Simulation summary

At the PBEsol level, O6PbSc2Ti [R3] shows a unit-cell volume (hexagonal axes) of 367.9 Å³ and a number of formula units Z of 3. According to MACE-MPA-0+D3(BJ) (machine-learned potential), ordered Cd0.5Hg0.5Te [P3m1] has a cell volume of 140.6 Å³ and a number of atoms in the cell of 4. At the r²SCAN+rVV10 level, Ba6NP2S [P21/c] shows a volume of the unit cell (Z = 2) of 663.8 Å³. At the HSE12s level, CoNiSn4 [R-3m] shows a volume of the conventional unit cell (hexagonal axes) of 346.7 Å³ and a number of formula units Z of 3. At the PBEsol level, rock-salt calcium selenide shows a unit cell volume (8 atoms) of 202.9 Å³. At the WC level, GaTaW2 [P4/mmm] shows a conventional cell volume of 63.91 Å³ and a number of formula units Z of 1. At the r2SCAN level, B6HRb [Pm-3m] shows a cell volume V of 83.52 Å³ and a number of atoms in the cell of 8. At the r2SCAN level, LiTa3O8 [P2] shows a volume of the conventional unit cell of 136.7 Å³ and a number of formula units Z of 1. According to r2SCAN, A15 Nb3Te has a unit cell volume (8 atoms) of 146.0 Å³. According to r²SCAN+rVV10, BrClTl [Fmm2] has a conventional cell volume (Z = 8) of 832.1 Å³ and a volume per atom of 34.67 Å³. According to BEEF-vdW, Co2GaSn3 [Fmm2] has a cell volume V (24 atoms) of 427.3 Å³. According to r²SCAN+rVV10, AlCuNa2P2 [P-4m2] has a conventional cell volume of 105.4 Å³, a number of atoms in the cell of 6 and a volume per atom of 17.57 Å³. At the HSE06+D3 level, ZrCl2 (zirconium dichloride) [P63/mmc] shows a cell volume (6 atoms) of 122.3 Å³ and a volume per atom of 20.39 Å³. According to PBEsol, CsC2N3 (cesium dicyanamide) [P1] has a cell volume V of 287.3 Å³ and a number of formula units Z of 3. According to MACE-MPA-0 (machine-learned potential), ordered Sn0.75Ge0.25O2 [Immm] has a conventional cell volume of 284.0 Å³ and a number of atoms in the cell of 24. According to r2SCAN, Er2O2S (erbium oxysulfide) [P-3m1] has a unit cell volume (5 atoms) of 78.90 Å³. According to PBEsol, NbCrTe5 [P21/m] has a unit cell volume (14 atoms) of 365.4 Å³. According to MEAM (force field), Co4Ni [I4/m] has a conventional cell volume (Z = 2) of 110.5 Å³. At the PBEsol level, IrHgO4 [P2/m] shows a unit cell volume of 85.06 Å³ and a number of formula units Z of 1. At the PBEsol level, CuMg2Si2 [P4/mbm] shows a volume of the conventional unit cell (10 atoms) of 163.0 Å³ and a volume per atom of 16.30 Å³. According to r2SCAN, Si3Sn [P-4m2] has a unit-cell volume of 93.90 Å³ and a number of formula units Z of 1. According to HSE06, Na2Ca3AuSb3 [Imm2] has a volume of the conventional unit cell of 573.5 Å³, a number of atoms in the cell of 18 and a volume per atom of 31.86 Å³. At the PET-MAD-S 1.6+D3(BJ) (machine-learned potential) level, zinc-blende boron phosphide [F-43m] shows a unit cell volume of 92.44 Å³ and a number of formula units Z of 4. At the r2SCAN level, Cu6SiZn [Fm-3m] shows a unit-cell volume of 375.0 Å³ and a number of formula units Z of 4.